First-principles data

1. Ga$_{3}$Ge (gallium germanide) [#139]: r2SCAN orbital-resolved DOS at E$_{F}$ for Ga 4s (eV⁻¹ per Ga atom) 0.12, orbital-resolved DOS at E$_{F}$ for Ga 4p (eV⁻¹ per Ga atom) 0.22, orbital-resolved DOS at E$_{F}$ for Ge 4s (eV⁻¹ per Ge atom) 0.052, orbital-resolved DOS at E$_{F}$ for Ge 4p (eV⁻¹ per Ge atom) 0.38
2. Sc-Zr-Rh compound ScZr$_{2}$Rh [#71]: r2SCAN width of the hyperbolic region 0.00 eV, avg. Im ε$_{inter}$ for λ from 800 to 2500 nm 39
3. Ca3GaN3 [Cmcm]: r2SCAN root-mean-square displacement of Ca along one axis at 0 K 0.048 angstrom, root-mean-square displacement of Ga along one axis at 0 K 0.039 angstrom, root-mean-square displacement of N along one axis at 0 K 0.060 angstrom
4. La-Y-Ag compound LaYAg$_{2}$ [#123]: r2SCAN optical dielectric constant (real part, 633 nm) -4.4, Im(ε) at 633 nm 10
5. Cu-Al compound Cu$_{5}$Al [#189]: r2SCAN formation energy -0.14 eV/atom
6. MgZn7O8 [P3m1], N on O's site, site 1b at 1/3 2/3 0.88, in the growth that favours it most: r2SCAN with HSE06 band edges (remark: further charges may be stable) formation energy at the VBM for charge state 0 2.41 eV, formation energy at the VBM for charge state -1 4.12 eV
7. Ge$_{3}$TeSe$_{2}$ [#11]: r2SCAN+rVV10 E above hull 76 meV atom⁻¹, cohesive energy 3.46 eV/atom, ρ 5.62 g cm⁻³, formation energy per atom including spin-orbit coupling -0.104 eV/atom
8. ZrTi2Ni4As4 [Pm]: r2SCAN + SOC (remark: The undoped crystal's own electrons and holes change the coefficient by 10 μV/K or more up to 10²¹ per cm³ at 300 K, up to 10²¹ at 600 K and up to 10²¹ at 900 K, and the second set's often at heavier doping and lower temperature too. Those values, of which some even have their sign reversed, hang on the overlap, and on giving electrons and holes the same relaxation time. r2SCAN can close a real gap. HSE06 gives these bands no gap) intrinsic carrier density at room temperature 3.6e+20 per cm³, intrinsic carrier density at 600 K 6.2e+20 per cm³, intrinsic carrier density at 900 K 9.7e+20 per cm³
9. TaWMo$_{2}$C$_{4}$ (tantalum tungsten molybdenum carbide) [#156], +2% biaxial (0001) strain at constant perpendicular cell length: PBEsol near-Fermi-level density of states (DOS, window half-width ≈ 0.2 eV) 0.349 states/eV per atom, strain-induced change in total energy 21.16 meV atom⁻¹, avg. in-plane stress (+ = tension) 15.60 GPa
10. C$_{14}$H$_{18}$Ag$_{2}$Br$_{4}$N$_{2}$ [#14]: r2SCAN+rVV10 electron effective mass along the a axis 3.7 m0, electron effective mass perpendicular to the ab plane 8.7 m0, effective electron mass in the b direction 44 m0
11. strontium hafnate (SrHfO$_{3}$) [#62]: r2SCAN root-mean-square displacement of Sr along one axis at 298 K 0.085 angstrom, root-mean-square displacement of Hf along one axis at 298 K 0.054 angstrom, root-mean-square displacement of O along one axis at 298 K 0.087 angstrom
12. Nb$_{3}$Pb/AlGaN$_{2}$ (000$\bar{1}$) Schottky junction: r2SCAN with HSE06 band edges (remark: this method failed its lab check) Schottky barrier height for electrons 2.01 eV, Schottky barrier height for holes 2.17 eV
13. TlCu$_{2}$S$_{2}$ (thallium copper sulfide) [#139]: r2SCAN+rVV10 ρ 7.01 g cm⁻³, energy relative to the most stable decomposition products -19 meV atom⁻¹, cohesive energy 3.71 eV/atom, DOS at E$_{F}$ 0.50 per eV per atom
14. Sc$_{3}$InN (100) [Pm$\bar{3}$m]/PtGeSe (010) [Pca2$_{1}$] junction: r2SCAN+rVV10 shortest distance across the interface 2.64 angstrom, interface dipole Δ -2.18 eV
15. Ba4Al5 [P63/mmc], Cs substituting for Ba (10-fold site), 1 in 16: r2SCAN (remark: doubtful: the cells may be in different spin or electronic states, so their differences needn't come from the stated change) substitutional energy 0.58 eV
16. SrLaMnSbO6 [Pc]: r2SCAN+U and HSE06 (remark: signs depend on the cell's orientation) e$_{31}$ 0.05 C/m2, e$_{32}$ -0.17 C/m2, e$_{33}$ -0.11 C/m2, e$_{35}$ -0.06 C/m2
17. Nb4W3Mo [Pmmm]: r2SCAN mean atomic volume 16.8 A^3/atom
18. Hf$_{2}$TiNiRh$_{2}$Al$_{3}$ [#38]: r2SCAN elastic constant C$_{11}$ 190 GPa, elastic constant C$_{12}$ 141 GPa, elastic constant C$_{13}$ 135 GPa, elastic constant C$_{22}$ 253 GPa, elastic constant C$_{23}$ 110 GPa, elastic constant C$_{33}$ 270 GPa
19. TmMo$_{2}$O$_{7}$F [#13]: r2SCAN (remark: 4f levels left out) E above hull 0.0 meV atom⁻¹, ρ 5.28 g cm⁻³
20. Ba$_{2}$Ag$_{3}$Se$_{2}$S$_{2}$ [#139]: r2SCAN+rVV10 bulk modulus K 51 GPa
21. C$_{10}$H$_{18}$N$_{2}$NiO$_{8}$ [#14]: r2SCAN+rVV10 bulk modulus K 21 GPa
22. C19H16ClNO3 [P21]: r2SCAN+rVV10 E above hull 310 meV atom⁻¹, cohesive energy 5.05 eV/atom, ρ 1.44 g cm⁻³
23. Cd$_{7}$PbS$_{7}$Se [#160]: SevenNet-l3i5 (machine-learned potential) mean atomic volume 27.6 A^3/atom
24. NaYRuH$_{6}$ (sodium yttrium ruthenium hydride) [#216], ε$_{biax}$ = -1.6% in the (111) plane: HSE06+BSE energy of the lowest optically active exciton 3.593 eV, real part of the complex refractive index at 589 nm with excitonic effects 2.376